First-principles data

[DD-RSH-CAM] RbZr2(PO4)3 (R-3c), O vacancy, site 36f at 0.03 0.2 0.9: (0/2+) CTL above the VBM = 4.82 eV, (0/2+) CTL below the CBM = 4.13 eV, (-/0) CTL above the VBM = 7.31 eV, (-/0) CTL below the CBM = 1.64 eV, (2-/-) CTL above the VBM = 8.56 eV, (2-/-) CTL below the CBM = 0.39 eV
[r²SCAN+rVV10] CS2 (Cmce), (111) surface: surface formation energy = 0.10 J/m^2
[DFT (r2SCAN)] Mg2Ir3PtSi4 (P-4m2): 5d-projected electron count per Pt site in the occupied bands = 9.0, occupied Pt 5d band center relative to the Fermi level = -5.02 eV, 5d-projected electron count per Ir site in the occupied bands = 8.2, occupied Ir 5d band center relative to the Fermi level = -3.85 eV, 3p-projected electron count per Si site in the occupied bands = 2.9, occupied Si 3p band center relative to the Fermi level = -4.93 eV
[DFT (r2SCAN)] Fr2RbAmF6 (R-3m, No. 166): electron DOS mass m_de = 17 mₑ, effective conduction band density of states (300 K) = 1.8e+21 cm⁻³, separation between the lowest conduction band and the next one of the same spin = 1.28 eV, separation between the spin-up and spin-down conduction band minima = 1.42 eV, valence-band density-of-states effective mass = 33 mₑ, effective density of states in the valence band at 300 K = 4.7e+21 cm⁻³